Simulation summary

compound	symmetry	case	theory	remark	magnetic moment per atom [μB per atom]
Ce₃Cl₆O₄Ta	P6₃/m, #176	-	r²SCAN+rVV10	the magnetic order is undecided	0.00
cubic perovskite calcium ruthenium trioxide	-	at the lattice parameters of SrRuO₃	DFT-r2SCAN	-	0.43
Be₃MgO₂₄V₈	P1, #1	-	DFT-r2SCAN	-	0.00
Ag₃Ba₂La₂O₈	I4/mmm, #139	-	DFT-r2SCAN	-	0.00
PdSi₃Th₂	P6/mmm, #191	-	DFT-r2SCAN	-	0.00
C₄Si₂Zn	R3̄m, #166	-	DFT-r2SCAN	-	0.00
TaNbN2	P-6m2	-	DFT-r2SCAN	-	0.00
Ba₂ISb	R3̄m, #166	-	DFT-PBE	-	0.00
YAgGe	P63mc	-	DFT-r2SCAN	-	0.00
BaH₄I₄Sr₃	Pmm2, #25	-	r²SCAN+rVV10	-	0.00
Br₆IrTi	C2/c, #15	-	DFT-HSE06	-	0.12
Fe₃MoO₈Zn₂	R3̄m, #166	-	r²SCAN+U	-	0.86
AgCdRbTe₂	I4̄m2, #119	-	DFT-PBEsol	-	0.00
ordered Mg₀.₂₅Zn₀.₇₅S	I4̄2m, #121	-	r²SCANh	-	0.00
TiNb3O6	R-3	-	r²SCAN+U	-	0.00
RbHgGeF6	C2/m	-	DFT-HSE06	-	0.00
AlF₆LiRb₂	Fm3̄m, #225	-	DFT-PBE	-	0.00
CuScSi	Pnma, #62	-	r²SCAN+rVV10	-	0.00
Cs₂Se₃Zr	Cmcm, #63	-	r²SCAN+rVV10	-	0.00
tantalum dioxyfluoride (TaO₂F)	P4̄m2, #115	-	DFT-HSE06	-	0.00
arsenic (As)	Pm3̄m, #221	-	DFT-r2SCAN	-	0.00
TlAl3P2S2	Amm2	-	rev-vdW-DF2	-	0.00
Y3Co2	Pnnm	-	r²SCAN+rVV10	-	0.00
Br₃ClO₃S₂	P1̄, #2	-	PBE+D3	-	0.00